MgV4O10 (Amm2) / r²SCAN+U and HSE06 / static permittivity: 10.7
Sc8Mg (Fmmm) / r²SCAN / mean Bader charge (Mg): -0.81 e
Bi3As5Te6 (Pm), (001) in-plane biaxial strain of -1% / MACE-MPA-0+D3(BJ) (machine-learned potential) / energy relative to the unstrained cell: 0.955 meV/atom / mean in-plane stress, positive in tension: -0.525 GPa
Pt4Cu3Ge (I4/mmm) / r²SCAN / states at the Fermi level per eV per atom of its element (Pt 5d): 0.31 / states at the Fermi level per eV per atom of its element (Cu 3d): 0.19 / states at the Fermi level per eV per atom of its element (Ge 4s): 0.053 / states at the Fermi level per eV per atom of its element (Ge 4p): 0.29
CuAg3Br4 (P-43m) / r²SCAN / mean electron mass: 0.21 m_e
Lu–InP (100) interface / r²SCAN / interface energy: -2.76 J/m²
Ti3RuCu2 (P4/mmm) / r²SCAN / quadrupole coupling size (Cu): 0.578 MHz / highest NQR line (Cu): 0.289 MHz
Li2V3WN6 (C2/m) / r²SCAN / sizes of spin moments (with spin-orbit coupling, V): 0.48 μB / net spin moment (with spin-orbit coupling): 0.74 μB per formula unit